DFT results

C10H5BrCl2N2 (P21) by r²SCAN+rVV10 → modulus of rigidity (G) 4.8 GPa, Young's modulus 12.8 GPa, Poisson's coefficient ν 0.33, ρ 1.97 g/cc, bulk modulus (K) 12.4 GPa, universal anisotropy index (5G_V/GR + KV/KR − 6) 2.9
RuRhGa2 (Fm-3m) by r2SCAN meta-GGA → modulus of rigidity (G) 107 GPa, Young's modulus 277 GPa, Poisson's coefficient ν 0.29, ρ 10.6 g/cc, bulk modulus (K) 222 GPa, universal anisotropy index (5G_V/GR + KV/KR − 6) 0.00
Ca4SiN4 (P-1) by r2SCAN meta-GGA → modulus of rigidity (G) 44.5 GPa, Young's modulus 116 GPa, Poisson's coefficient ν 0.31, ρ 3.12 g/cc, bulk modulus (K) 99.1 GPa, universal anisotropy index (5G_V/GR + KV/KR − 6) 2.8
RbNdO2 (R-3m) by r2SCAN meta-GGA → modulus of rigidity (G) 43.5 GPa, Young's modulus 110 GPa, Poisson's coefficient ν 0.26, ρ 5.75 g/cc, bulk modulus (K) 75.8 GPa, universal anisotropy index (5G_V/GR + KV/KR − 6) 0.78
Ru-Rh compound Ru3Rh (Pm-3m) by r2SCAN meta-GGA → modulus of rigidity (G) 208 GPa, Young's modulus 515 GPa
La3Pt2Ge3 (Cmcm) by r2SCAN meta-GGA → modulus of rigidity (G) 41.4 GPa, Young's modulus 107 GPa, Poisson's coefficient ν 0.29, ρ 8.85 g/cc, bulk modulus (K) 82.4 GPa, universal anisotropy index (5G_V/GR + KV/KR − 6) 0.10
barium silver bismuth oxide Ba2AgBiO6 (C2/m) by r2SCAN meta-GGA → modulus of rigidity (G) 26.7 GPa, Young's modulus 72.0 GPa, Poisson's coefficient ν 0.35, ρ 7.27 g/cc, bulk modulus (K) 56.2 GPa, universal anisotropy index (5G_V/GR + KV/KR − 6) 4.5
Zr3Al2 (P42/mnm) by DFT (PBEsol) → modulus of rigidity (G) 62 GPa, Young's modulus 158 GPa
V5GaB2 (I4/mcm) by r2SCAN meta-GGA → modulus of rigidity (G) 156 GPa, Young's modulus 376 GPa, Poisson's coefficient ν 0.21, ρ 6.29 g/cc, bulk modulus (K) 215 GPa, universal anisotropy index (5G_V/GR + KV/KR − 6) 0.09
scandium indium boride Sc2InB2 (Cmmm) by r2SCAN meta-GGA → modulus of rigidity (G) 89.7 GPa, Young's modulus 213 GPa, Poisson's coefficient ν 0.19, ρ 5.13 g/cc, bulk modulus (K) 109 GPa, universal anisotropy index (5G_V/GR + KV/KR − 6) 1.8
AgZn2InS4 (I-42m) by r2SCAN meta-GGA → modulus of rigidity (G) 23 GPa, Young's modulus 63 GPa
La2TiN3 (Immm) by r2SCAN meta-GGA → modulus of rigidity (G) 85 GPa, Young's modulus 213 GPa
ZnS (P3m1) by r2SCAN meta-GGA → modulus of rigidity (G) 35.6 GPa, Young's modulus 92.7 GPa, Poisson's coefficient ν 0.30, ρ 4.13 g/cc, bulk modulus (K) 78.4 GPa, universal anisotropy index (5G_V/GR + KV/KR − 6) 0.18; vs measured: ZnS (phase not stated): Young's modulus 75 GPa (CVD material), Poisson's ratio 0.29 (FLIR grade), density 4.079 g/cm³ (300 K); ZnS (sphalerite, F-43m): bulk modulus 75.2 GPa; ZnS (β, F-43m): shear modulus 31.2 GPa
Pt5CdP (P4/mmm) by r2SCAN meta-GGA → modulus of rigidity (G) 66.5 GPa, Young's modulus 181 GPa, Poisson's coefficient ν 0.36, ρ 16.9 g/cc, bulk modulus (K) 219 GPa, universal anisotropy index (5G_V/GR + KV/KR − 6) 1.1
Mn-Fe-Ga compound Mn2FeGa (Imm2) by r2SCAN meta-GGA → modulus of rigidity (G) 70 GPa
L12 ZrRh3 by r2SCAN meta-GGA → modulus of rigidity (G) 121 GPa, Young's modulus 308 GPa, Poisson's coefficient ν 0.28, ρ 10.9 g/cc, bulk modulus (K) 230 GPa, universal anisotropy index (5G_V/GR + KV/KR − 6) 0.39
Zr8C3N4 (C2/m) by r2SCAN meta-GGA → modulus of rigidity (G) 158 GPa, Young's modulus 384 GPa
strontium palladium gold silicide SrPdAuSi2 (I-4m2) by r2SCAN meta-GGA → modulus of rigidity (G) 47.6 GPa, Young's modulus 124 GPa, Poisson's coefficient ν 0.30, ρ 7.77 g/cc, bulk modulus (K) 101 GPa, universal anisotropy index (5G_V/GR + KV/KR − 6) 0.29
V5P2N (Pbam) by r2SCAN meta-GGA → modulus of rigidity (G) 127 GPa, Young's modulus 322 GPa
ordered V2W0.5Mo0.5 (F-43m) by r2SCAN meta-GGA → modulus of rigidity (G) 91.4 GPa, Young's modulus 243 GPa, Poisson's coefficient ν 0.33, ρ 9.49 g/cc, bulk modulus (K) 237 GPa, universal anisotropy index (5G_V/GR + KV/KR − 6) 0.01
NdP3O9 (C2221) by r2SCAN meta-GGA → modulus of rigidity (G) 32.8 GPa, Young's modulus 86.0 GPa, Poisson's coefficient ν 0.31, ρ 3.61 g/cc, bulk modulus (K) 73.4 GPa, universal anisotropy index (5G_V/GR + KV/KR − 6) 1.9
Y2BeO4 (P21/c) by r2SCAN meta-GGA → modulus of rigidity (G) 83 GPa, Young's modulus 212 GPa
Ba-Au-Bi compound BaAu2Bi4 (P42/mnm) by r²SCAN+rVV10 → modulus of rigidity (G) 14.5 GPa, Young's modulus 40.2 GPa, Poisson's coefficient ν 0.39, ρ 11 g/cc, bulk modulus (K) 58.8 GPa, universal anisotropy index (5G_V/GR + KV/KR − 6) 0.61
vanadium palladium carbide V2PdC (R-3m) by r2SCAN meta-GGA → modulus of rigidity (G) 102 GPa, Young's modulus 266 GPa, Poisson's coefficient ν 0.30, ρ 7.78 g/cc, bulk modulus (K) 219 GPa, universal anisotropy index (5G_V/GR + KV/KR − 6) 1.0